Computed values

[DFT (r2SCAN)] TiAsSe (Immm, no. 71): cell volume (12 atoms) = 216.5 Å³
[DFT (r2SCAN)] RbNbNiS3 (P2_1/m, no. 11): cell volume = 259.1 Å³, number of formula units Z = 2, volume per atom = 21.59 Å³